- SrCaCrF7 (Pnma): r2SCAN+U formation energy -3.78 eV per atom
- SrZn2N2 (P-3m1): r²SCAN formation energy -0.43 eV per atom
- K6SrBi (P4/nmm): r²SCAN formation energy -0.30 eV per atom
- YMoN3 (C2/c): r2SCAN+rVV10 formation energy -1.15 eV per atom